Calculated properties

orthorhombic KVO2 [Pna21], element: V; r2SCAN+U+V; average Hubbard interaction ⟨U⟩ by the linear-response (LR) method at the r2SCAN level 5.74 eV; mean linear-response V (metal–ligand, r2SCAN) 1.69 eV
2H-SrNiO3; HSE06; theoretical bandgap energy 3.04 eV
trigonal GeSSe [P3m1], -1.5% uniaxial strain along [0001]; LDA; E_strain 0.496 meV/atom; uniaxial stress (tension positive) -0.526 GPa
3R-MoSSe, freestanding sheet, 3 layers; rVV10; cleavage energy 0.55 J/m²